Simulation summary

## Ga$_{5}$PAs$_{4}$ (I$\bar{4}$)
DFT (r2SCAN) results
volume of the unit cell: 444.2 Å³
number of formula units Z: 2